Simulation summary

InZr6Mg in P4/mmm; DFT-r2SCAN; avg. Im ε_inter for λ from 800 to 2500 nm: 51
Pt4NiCuAl9 in P1, neutral Al vacancy (site 5 of 9), 45-atom cell, from the pure elements; r²SCAN+SOC (remark: doubtful: it includes the strain energy of another functional's geometry); formation energy: 2.65 eV
Cs6Po2Se in Immm; r²SCAN+rVV10; Bader volume averaged over Cs sites: 43.6 Å^3; Bader volume averaged over Po sites: 71.3 Å^3; Bader volume averaged over Se sites: 53.1 Å^3
Ni2Ti6N in C2/m; DFT-r2SCAN; imaginary dielectric function ε2 (interband only) at 0.5 eV: 64; imaginary dielectric function ε2 (interband only) at 0.75 eV: 52; imaginary dielectric function ε2 (interband only) at 1 eV: 43; imaginary dielectric function ε2 (interband only) at 1.25 eV: 38; imaginary dielectric function ε2 (interband only) at 1.5 eV: 31; imaginary dielectric function ε2 (interband only) at 2 eV: 21
SnAlInF6 in Cm; r²SCAN+rVV10; C44: 15.2 GPa; C55: 13.9 GPa; C66: 22.7 GPa; C15: -0.4 GPa; C25: -0.5 GPa; C35: 1.2 GPa
Bi3YSe6 in P21/m; r²SCAN+rVV10; shortest Bi–Se distance: 2.76 angstrom; shortest Y–Se distance: 2.92 angstrom
In2ZnO2Se2 in C2; DFT-PBEsol; ΔHf: -0.88 eV per atom
MoB on N-terminated diamond(001); DFT-r2SCAN; areal energy density of the interface: 4.48 J m⁻²
SnCoCu4SiS7 in P1; PET-OMat-S+D3(BJ) (machine-learned potential) (remark: not the ground state); polycrystalline transverse sound velocity: 2.541 km/s; ΘD (elastic): 323.5 K
AuScTe2 in P-421m; r²SCAN+rVV10; electric field gradient Vzz at Sc: -1.98 ×10²¹ V/m²; EFG asymmetry parameter η at the Sc site: 0.84; magnitude of the Sc quadrupole coupling constant: 10.5 MHz; highest Sc NQR frequency: 2.08 MHz; electric field gradient Vzz at Te: 21.9 ×10²¹ V/m²; EFG asymmetry parameter η at the Te site: 0.96
Cs2SN2 in R-3m; AM05; lowest optical phonon frequency at Γ (imaginary shown as negative): 62.67 cm^-1
AlSrSiN3 in P21; DFT-r2SCAN; C44: 94.6 GPa; C55: 112 GPa; C66: 98.1 GPa; C15: -36.1 GPa; C25: 27.9 GPa; C35: 19.2 GPa
BiGaPd6Ba2 in C2/m; DFT-r2SCAN; Bader volume averaged over Ba sites: 27.4 Å^3; Bader volume averaged over Pd sites: 22.7 Å^3; Bader volume averaged over Ga sites: 15.8 Å^3; Bader volume averaged over Bi sites: 28.8 Å^3
GaPd6Sr2Ge in C2/m; DFT-r2SCAN; Sr 4d partial density of states at the Fermi level per eV per Sr atom: 0.17; Pd 4d partial density of states at the Fermi level per eV per Pd atom: 0.17; Ga 4s partial density of states at the Fermi level per eV per Ga atom: 0.031; Ga 4p partial density of states at the Fermi level per eV per Ga atom: 0.43; Ge 4s partial density of states at the Fermi level per eV per Ge atom: 0.034; Ge 4p partial density of states at the Fermi level per eV per Ge atom: 0.51
Pt3Hf2Mg2 in R-3m; DFT-r2SCAN; reflectance (λ = 450 nm): 40 %; reflectance (λ = 550 nm): 59 %; reflectance (λ = 633 nm): 61 %; reflectance (λ = 650 nm): 60 %
Pd6FeW in P4/mmm; DFT-r2SCAN; total magnetic moment per atom: 0.00 Bohr magnetons per atom
GaBr2I in P63/mmc, (11-20) in-plane biaxial strain of -0.5%; DFT (LDA) (remark: doubtful: it relaxed to a cell whose proportions differ from the given one's by over 8%); volume: 34.9 Å³/atom
In2PtPd3Te6 in P-3m1; r²SCAN+rVV10; shortest Pd–Te distance: 2.66 angstrom; shortest Pt–Te distance: 2.71 angstrom; shortest Pd–In distance: 2.81 angstrom
Y4IrAl12 in Im-3m; DFT-r2SCAN; bulk modulus B0: 92 GPa
amorphous In2O3, interstitial N, mean over sites; DFT-r2SCAN (remark: the same calculation in HSE06 failed its lab check; a learned potential made the glass); E(0/+) - E_VBM: 1.62 eV; E(−/0) - E_VBM: 1.84 eV; E(2−/−) - E_VBM: 1.90 eV; E(3−/2−) - E_VBM: 1.66 eV; E(−/+) - E_VBM: 1.73 eV; E(2−/0) - E_VBM: 1.87 eV
CoPt3Ni12 in P4/mmm; PBEsol+DMFT; largest local d moment surviving at long times in the paramagnet: 1.456 μ_B; max. d-shell μ_inst: 1.813 μ_B; m*/m_band: 2.382
Zr2N2O in I4/mmm, (100) in-plane biaxial strain of +3%; DFT (LDA) (remark: doubtful); harmonic mean of the directional hole effective masses: 0.796 m_0
PdZnMgF6 in P-31c; DFT-r2SCAN; vibrational Helmholtz energy A_vib at 50 K: 51 meV atom⁻¹; vibrational Helmholtz energy A_vib at 100 K: 49 meV atom⁻¹; vibrational Helmholtz energy A_vib at 200 K: 38 meV atom⁻¹; vibrational Helmholtz energy A_vib at 298 K: 19 meV atom⁻¹; vibrational Helmholtz energy A_vib at 600 K: -81 meV atom⁻¹; vibrational Helmholtz energy A_vib at 1000 K: -271 meV atom⁻¹
ZnNi3O7 in R-3; r²SCAN+U; bulk modulus B0: 123 GPa